Calculated properties

Within PBE, LuLa6Ni3 [P63mc] is found to have a volume of the unit cell (Z = 2) of 553.4 Å³.

MnFe2O4 [I212121] was studied in r2SCAN+U, where its unit-cell volume equals 621.6 Å³ and its number of formula units Z equals 8.

Within r²SCAN, CdHg3S4 [Amm2] is found to have a conventional cell volume of 436.6 Å³ and a number of formula units Z of 2.

Within PET-OMAD-S (machine-learned potential), Na2Cd2SSe2 [C2/m] is found to have a unit cell volume (14 atoms) of 367.8 Å³.

Within PBE, Cs2I [Pnma] is found to have a unit cell volume (Z = 4) of 981.2 Å³.

Within PET-OMat-S (machine-learned potential), SnSi4C [Imm2] is found to have a unit-cell volume (12 atoms) of 225.5 Å³.

Within PBEsol, CuBr3 [R-3m] is found to have a volume of the unit cell (hexagonal axes) of 303.9 Å³ and a number of formula units Z of 3.

CoNi6Ga [P4/mmm] was studied in MACE-MPA-0 (machine-learned potential), where its unit-cell volume (8 atoms) equals 89.67 Å³.

Within WC, Cu2AgSn [Fm-3m] is found to have a unit cell volume (Z = 4) of 246.1 Å³.

Within PET-OMat-S (machine-learned potential), Ac3Si [P63/mmc] is found to have a cell volume (8 atoms) of 274.0 Å³.

LaAl2N3 [P-3m1] was studied in PBEsol, where its volume of the unit cell (6 atoms) equals 66.47 Å³.

SrNiSn2Si [I4mm] was studied in r2SCAN+rVV10, where its conventional cell volume (10 atoms) equals 216.5 Å³.

Zr2NbIr [Ama2] was studied in PET-OMAD-S (machine-learned potential), where its volume of the unit cell (Z = 4) equals 292.5 Å³ and its volume per atom equals 18.28 Å³.

Within PET-OMat-S+D3(BJ) (machine-learned potential), Ga2SSe2 [Cm] is found to have a unit cell volume (10 atoms) of 234.8 Å³ and a volume per atom of 23.48 Å³.

Within r2SCAN+rVV10, Ba3Ca3Sb2N2 [P63/mmc] is found to have a cell volume (20 atoms) of 547.0 Å³.

In2GaAlAs3P [Pmm2] was studied in PET-OMat-S (machine-learned potential), where its volume of the unit cell equals 205.7 Å³ and its number of atoms in the cell equals 8.

Within r²SCAN, Ti20Ga7Sn8 [Pmma] is found to have a unit-cell volume (70 atoms) of 1231 Å³ and a volume per atom of 17.59 Å³.

Re2Se3Te [Pmn21] was studied in PBE+D3(BJ), where its volume of the conventional unit cell equals 240.8 Å³ and its number of formula units Z equals 2.

Within PET-OMAD-S (machine-learned potential), CdInPS [R3m] is found to have a volume of the unit cell (hexagonal axes) of 301.5 Å³ and a number of atoms in the cell of 12.

Within r²SCAN, K2SrV4O12 [P4/nbm] is found to have a volume of the unit cell (Z = 2) of 634.6 Å³.

Within PET-OMat-S+D3(BJ) (machine-learned potential), tetradymite-type Sb2SeTe2 is found to have a volume of the conventional unit cell (hexagonal axes, 15 atoms) of 450.6 Å³.

Ni6CuAgAl4 [I4/mmm] was studied in HSE06, where its volume of the unit cell equals 288.9 Å³ and its number of formula units Z equals 2.

Within PET-OMAD-S (machine-learned potential), Ta9Nb2 [C2/m] is found to have a volume of the unit cell (22 atoms) of 388.3 Å³ and a volume per atom of 17.65 Å³.

Within SevenNet-0 (machine-learned potential), Mn2Fe3Sn3 [Pmmm] is found to have a cell volume (8 atoms) of 125.1 Å³ and a volume per atom of 15.64 Å³.

Mg2Sc6CO [Fm-3m] was studied in MS0, where its unit cell volume equals 762.3 Å³ and its number of formula units Z equals 4.

Hg2As3P [P212121] was studied in r²SCAN, where its conventional cell volume (24 atoms) equals 628.1 Å³.

CsIO3 [R3m] was studied in r2SCANh, where its unit cell volume (hexagonal axes, 15 atoms) equals 307.7 Å³ and its volume per atom equals 20.51 Å³.

Mn2GaAlIn2 [P4mm] was studied in PBEsol (remark: not the ground state), where its volume of the conventional unit cell equals 100.3 Å³, its number of atoms in the cell equals 6 and its volume per atom equals 16.71 Å³.

Li2H4S3 [C2] was studied in r²SCAN, where its volume of the conventional unit cell equals 295.9 Å³ and its number of formula units Z equals 2.

Within PBE, Ga3PAsSb [Imm2] is found to have a unit cell volume of 296.1 Å³ and a number of atoms in the cell of 12.

Within r²SCAN, Ti5Zn2Al [I4/mmm] is found to have a unit cell volume of 256.8 Å³ and a number of atoms in the cell of 16.

Within r²SCAN, Tm11S14 [C2/m] is found to have a conventional cell volume of 1085 Å³ and a number of atoms in the cell of 50.